| crystal | space group | system | method | remark | result |
|---|---|---|---|---|---|
| triclinic FrTlS4 | P1 | - | r2SCAN+rVV10 shifted to the HSE06 gap | - | computed offset of the absorption onset above the band gap 0.10 eV; E_onset (direct absorption, α = 10/μm) 2.46 eV; coefficient of direct absorption for 589 nm light 0.00 per μm; limiting efficiency of a 0.5-micrometre-thick solar cell based on the direct absorption spectrum 16.4 % |
| rhombohedral AgIn4SnSe8 | R3m | - | r2SCAN+rVV10 | - | Im ε_inter at ħω = 0.5 eV 2.3; Im ε_inter at ħω = 0.75 eV 1.8; Im ε_inter at ħω = 1 eV 0.65; Im ε_inter at ħω = 1.25 eV 2.1; Im ε_inter at ħω = 1.5 eV 0.80; Im ε_inter at ħω = 2 eV 1.8 |
| tetragonal ScPtLi2 | P4/mmm | at 10 GPa | r2SCAN | - | volume per atom 14.9 Å3/atom |
| monoclinic TeSe5 | C2 | electrons in the conduction band | r2SCAN+SOC | The undoped crystal's own electrons and holes change the coefficient by 10 μV/K or more up to 10¹⁸ per cm³ at 900 K, and the second set's often at heavier doping and lower temperature too. Those values hang on the gap, and on giving electrons and holes the same relaxation time. r2SCAN usually makes a gap too narrow. HSE06 gives these bands a gap of 1.30 eV | S at carrier concentration 1e+18 cm⁻³ and T = 300 K -350 uV/K; S at carrier concentration 1e+19 cm⁻³ and T = 300 K -168 uV/K; S at carrier concentration 1e+20 cm⁻³ and T = 300 K -65 uV/K; S at carrier concentration 1e+21 cm⁻³ and T = 300 K -48 uV/K |